Computed values

DFT (r2SCAN) predicts that HfVRu2 (Fm-3m) has a ΔHf of -0.5 eV per atom.
hybrid DFT (HSE06) predicts that YLiSe2 (R3m, No. 160) (remark: doubtful: it includes the strain energy of another functional's geometry) has a ΔHf of -1.9 eV per atom.
DFT (LDA) predicts that ordered Hf0.5Ti0.5Ge2 (Amm2, No. 38) has a ΔHf of -0.5 eV per atom.
DFT-PBEsol predicts that Ni4Pt4PdCo4 (I4/m, No. 87) has a ΔHf of 0.0 eV per atom.
r2SCAN+U gives Ni5O6 (C2/m, No. 12) a ΔHf of -1.1 eV per atom.
DFT (r2SCAN) predicts that theta-TaN (P-6m2, No. 187) has a ΔHf of -1.3 eV per atom. Experimentally, TaN (phase not stated) has a formation enthalpy of -252.4 kJ/mol (298 K).
DFT (r2SCAN) gives Bi2Pd5Sr (Immm, No. 71) a ΔHf of -0.4 eV per atom.
DFT (r2SCAN) predicts that PbSnNi6 (Cmmm, No. 65) has a ΔHf of 0.0 eV per atom.
DFT-PBEsol predicts that Ag2CuRu (I-4m2) has a ΔHf of 0.5 eV per atom.
DFT (r2SCAN) gives Au2AgSb (Pmc21) a ΔHf of 0.0 eV per atom.
BEEF-vdW gives CoHf2 (I4/mcm, No. 140) a ΔHf of -0.3 eV per atom.
DFT (r2SCAN) predicts that MnPd9Te2 (P4/mmm) has a ΔHf of -0.2 eV per atom.